* Ag3YGa2Se6 [I-4]: HSE06 unit cell volume (Z = 4) 1294 Å³
* Mn<sub>6</sub>FeNi [Pm-3]: SevenNet-l3i5 (machine-learned potential) unit cell volume (Z = 1) 90.40 Å³
* Ru2RhPt [P4mm]: BEEF-vdW unit cell volume (4 atoms) 57.93 Å³
* Pb<sub>2</sub>SeTe [R-3m]: PET-MAD-S 1.6 (machine-learned potential) unit cell volume (hexagonal axes) 388.6 Å³, number of formula units Z 3, volume per atom 32.38 Å³
* CrSnF<sub>7</sub> [P2<sub>1</sub>/c]: r2SCAN+U+rVV10 unit cell volume (36 atoms) 477.7 Å³
* ScTe2 [P-1]: GGA-PBEsol unit cell volume 171.5 Å³, number of formula units Z 2
* 21R-SiC: LDA unit cell volume (hexagonal axes) 425.5 Å³, number of formula units Z 21
* Sc<sub>2</sub>O<sub>3</sub> [R-3c]: HSE06 unit cell volume (hexagonal axes, 30 atoms) 348.9 Å³, volume per atom 11.63 Å³
* Zr<sub>3</sub>CN<sub>2</sub> [P-3m1]: PET-MAD-S 1.6 (machine-learned potential) unit cell volume 74.90 Å³, number of atoms in the cell 6, volume per atom 12.48 Å³
* ScIrCoGa [F-43m]: HSE06 unit cell volume (Z = 4) 225.5 Å³, volume per atom 14.09 Å³
* As2Cl2F6 [P21/m]: r2SCAN+D4 unit cell volume (Z = 2) 362.2 Å³
* La<sub>2</sub>YScO<sub>6</sub> [R3]: GGA-PBEsol unit cell volume (hexagonal axes, 30 atoms) 445.1 Å³
* ordered K<sub>0.5</sub>Na<sub>0.5</sub>NbO<sub>3</sub> [Pm]: r²SCAN unit cell volume (10 atoms) 127.3 Å³, volume per atom 12.73 Å³
* ZrOs [R-3m]: GGA-PBEsol unit cell volume (hexagonal axes) 102.8 Å³, number of formula units Z 3, volume per atom 17.14 Å³
* CePt<sub>2</sub>SiP [P4/nmm]: GGA-PBE unit cell volume 178.7 Å³, number of atoms in the cell 10
* Cd<sub>2</sub>SeTe [I-42d]: Stillinger-Weber (force field) unit cell volume 491.1 Å³, number of formula units Z 4
* CrPt<sub>4</sub>PdP [P4/mmm]: r²SCAN unit cell volume 105.1 Å³, number of atoms in the cell 7
* SrAg<sub>2</sub>SiSe<sub>4</sub> [I-42m]: r2SCAN+rVV10 unit cell volume (Z = 2) 393.1 Å³, volume per atom 24.57 Å³
* TiGe<sub>2</sub>O<sub>6</sub> [Pnnm]: r²SCAN unit cell volume 175.0 Å³, number of atoms in the cell 18
* Ca<sub>2</sub>Cu<sub>2</sub>AsSb [Amm2]: r2SCAN+SOC unit cell volume 259.7 Å³, number of formula units Z 2
* SnC<sub>3</sub>O<sub>8</sub> [C2]: SevenNet-0 (machine-learned potential) unit cell volume 236.8 Å³, number of atoms in the cell 24, volume per atom 9.867 Å³
* LiVCl<sub>3</sub> [P6<sub>3</sub>22]: PBE+U unit cell volume 211.2 Å³, number of formula units Z 2
* O3-NaRhO<sub>2</sub> [R-3m]: r²SCAN unit cell volume (hexagonal axes) 128.9 Å³, number of formula units Z 3
* Ti<sub>6</sub>CuRhPt<sub>4</sub> [I4/mmm]: vdW-DF3-opt1 unit cell volume 353.9 Å³, number of formula units Z 2
* bcc Li: r²SCAN unit cell volume 42.04 Å³, number of atoms in the cell 2, volume per atom 21.02 Å³
* MgCdPt2In2 [P-4m2]: r²SCAN unit cell volume (6 atoms) 128.3 Å³
* ilmenite AgSbO3 [R-3]: GGA-PBEsol unit cell volume (hexagonal axes, Z = 6) 411.0 Å³
* W<sub>3</sub>Ta [Pm-3n]: r²SCAN unit cell volume (8 atoms) 133.4 Å³
* ZnCdN<sub>12</sub> [P1]: PET-OMAD-S+D3(BJ) (machine-learned potential) unit cell volume 203.6 Å³, number of formula units Z 1
* ordered Sr<sub>1.5</sub>Ca<sub>1.5</sub>Ge<sub>5</sub> [C2]: HSE06 unit cell volume 781.6 Å³, number of atoms in the cell 32, volume per atom 24.43 Å³
* Al4P3Sb [P-4m2]: GGA-PBEsol unit cell volume 178.8 Å³, number of formula units Z 1
* LaBiAl2O6 [Imm2]: HSE06 unit cell volume 218.6 Å³, number of atoms in the cell 20, volume per atom 10.93 Å³